Simulation summary

Q: What does r2SCAN give for PtNi<sub>2</sub>Ge (Cmcm, No. 63)?
A: The volume-specific absorption cross-section σ<sub>abs</sub>/V of a small sphere in H₂O (400–700 nm) is 20 μm²/μm³ and the volume-specific absorption cross-section σ<sub>abs</sub>/V of a small sphere in H₂O (700–1350 nm) is 5.5 μm²/μm³.